When PbSn₂ZnTe₄ (space group Pmm2, orthorhombic) is calculated with PET-OMat-S (machine-learned potential), the cell volume V is 259.9 Å³ and the number of formula units Z is 1.

We ran r2SCAN on Co5Si6 (space group Immm) and found that its cell volume V (Z = 2) is 241.2 Å³.

We ran LDA on TlInS (space group Cmcm, orthorhombic) and found that its cell volume V (Z = 4) is 308.4 Å³.

We ran PBEsol on MgHfIrIn (space group F4̄3m, cubic) and found that its cell volume V (16 atoms) is 278.8 Å³.

We ran r2SCAN on NaYbTe₂ (space group R3̄m, rhombohedral) and found that its cell volume V (hexagonal axes) is 368.5 Å³ and its number of formula units Z is 3.

We ran r2SCAN on Ti₅Si₄ (space group Pnma, orthorhombic) and found that its cell volume V (36 atoms) is 542.9 Å³.

When ε-TiH2 (space group I4/mmm) is calculated with PBEsol, the cell volume V is 41.75 Å³ and the number of atoms in the cell is 6.

When GeBiSbS₄ (space group I4̄m2, tetragonal) is calculated with MACE-MPA-0 (machine-learned potential), the cell volume V (14 atoms) is 337.4 Å³.